Calculated properties

Calculations on triclinic RuAs3 (space group No. 2) with r²SCAN yield a rate of change of the band gap with pressure of 18.1 meV/GPa, a calculated ∂E_g/∂(ln V) of -2.32 eV, a calculated direct-gap volume deformation potential a_V of -2.85 eV and a bulk modulus of 128 GPa.

Calculations on tetragonal Co4Gd8Ba5O21 (space group No. 87) with r2SCAN+U yield a rate of change of the band gap with pressure of -25.3 meV/GPa, a calculated ∂E_g/∂(ln V) of 3.20 eV, a calculated direct-gap volume deformation potential a_V of 3.20 eV, a logarithmic derivative of the magnetic moment with respect to volume of 0.02 and a bulk modulus of 127 GPa.

With r2SCAN+U, we obtain for triclinic Mo3Fe2O12 (space group No. 2) a rate of change of the band gap with pressure of 1.3 meV/GPa, a calculated ∂E_g/∂(ln V) of -0.05 eV, a calculated direct-gap volume deformation potential a_V of -0.07 eV, a logarithmic derivative of the magnetic moment with respect to volume of 0.06 and a bulk modulus of 42.2 GPa.

With r2SCAN+rVV10, we obtain for Mg(H2PO4)2·2H2O (space group P21/c) a rate of change of the band gap with pressure of 98.6 meV/GPa, a calculated ∂E_g/∂(ln V) of -4.70 eV, a calculated direct-gap volume deformation potential a_V of -4.81 eV and a bulk modulus of 47.7 GPa.

With r²SCAN, we obtain for double perovskite NbEuBa2O6 (space group No. 225) a rate of change of the band gap with pressure of 8.7 meV/GPa, a calculated ∂E_g/∂(ln V) of -1.23 eV, a calculated direct-gap volume deformation potential a_V of -1.10 eV, a logarithmic derivative of the magnetic moment with respect to volume of 0.13 and a bulk modulus of 141 GPa.

With r2SCAN+rVV10, we obtain for triclinic CuC2O2N2H10Cl2 (space group No. 2) a rate of change of the band gap with pressure of -63.9 meV/GPa, a calculated ∂E_g/∂(ln V) of 1.37 eV, a calculated direct-gap volume deformation potential a_V of 1.00 eV, a logarithmic derivative of the magnetic moment with respect to volume of 0.19 and a bulk modulus of 21.4 GPa.

Calculations on CaSc2O4 (space group Pnma) with r²SCAN yield a rate of change of the band gap with pressure of -0.3 meV/GPa, a calculated ∂E_g/∂(ln V) of 0.05 eV, a calculated direct-gap volume deformation potential a_V of 0.05 eV and a bulk modulus of 156 GPa.

With r²SCAN, we obtain for tetragonal Ag2SrSe2 (space group No. 139) a rate of change of the band gap with pressure of 38.0 meV/GPa, a calculated ∂E_g/∂(ln V) of -2.15 eV, a calculated direct-gap volume deformation potential a_V of -2.76 eV and a bulk modulus of 56.5 GPa.

Calculations on orthorhombic FeTe2O5 (space group No. 33) with r2SCAN+U yield a rate of change of the band gap with pressure of -45.7 meV/GPa, a calculated ∂E_g/∂(ln V) of 2.93 eV, a calculated direct-gap volume deformation potential a_V of 2.93 eV, a logarithmic derivative of the magnetic moment with respect to volume of 0.01 and a bulk modulus of 64.2 GPa.

Calculations on batisite (Ti2BaNa2Si4O14) (space group No. 46) with r²SCAN yield a rate of change of the band gap with pressure of 13.3 meV/GPa, a calculated ∂E_g/∂(ln V) of -1.18 eV, a calculated direct-gap volume deformation potential a_V of -1.41 eV and a bulk modulus of 88.6 GPa.

Calculations on orthorhombic V3BiO9 (space group No. 20) with r²SCAN yield a rate of change of the band gap with pressure of 9.4 meV/GPa, a calculated ∂E_g/∂(ln V) of -0.35 eV, a calculated direct-gap volume deformation potential a_V of 0.36 eV and a bulk modulus of 37.7 GPa.

With r²SCAN, we obtain for tetragonal Nb11Al2K4O20F (space group No. 139) a rate of change of the band gap with pressure of -11.5 meV/GPa, a calculated ∂E_g/∂(ln V) of 1.78 eV and a bulk modulus of 154 GPa.

Calculations on hexagonal TmCsS2 (space group No. 194) with r2SCAN+rVV10 (remark: 4f levels left out) yield a rate of change of the band gap with pressure of -38.8 meV/GPa, a calculated ∂E_g/∂(ln V) of 1.94 eV and a bulk modulus of 50.0 GPa.

Calculations on orthorhombic CaO2 (space group No. 63) with r²SCAN yield a rate of change of the band gap with pressure of 15.1 meV/GPa, a calculated ∂E_g/∂(ln V) of -0.80 eV, a calculated direct-gap volume deformation potential a_V of -1.43 eV and a bulk modulus of 52.9 GPa.

With r²SCAN, we obtain for monoclinic K2S2O7 (space group No. 15) a rate of change of the band gap with pressure of 127 meV/GPa, a calculated ∂E_g/∂(ln V) of -3.26 eV, a calculated direct-gap volume deformation potential a_V of -3.47 eV and a bulk modulus of 25.8 GPa.

With r2SCAN+rVV10, we obtain for CoTa2S6 (space group C2/m) a rate of change of the band gap with pressure of -17.9 meV/GPa, a calculated ∂E_g/∂(ln V) of 0.57 eV, a calculated direct-gap volume deformation potential a_V of 0.54 eV, a logarithmic derivative of the magnetic moment with respect to volume of 0.08 and a bulk modulus of 32.0 GPa.